According to DFT-PBEsol, InGa2BAsP3 (Cm) has a volume of the unit cell (16 atoms) of 312.4 Å³ and a volume per atom of 19.52 Å³.
At the DFT (r2SCAN) level, Li8Sr8Mg2Ga8Al13SiN31 (P1, #1) shows a volume of the unit cell (71 atoms) of 849.9 Å³.
According to DFT-PBEsol, CuAu-type InGaAs2 has a volume of the unit cell of 101.5 Å³ and a number of formula units Z of 1.
At the DFT-PBE level, GaAlO3 (R3c) shows a volume of the unit cell (hexagonal axes, 30 atoms) of 281.1 Å³.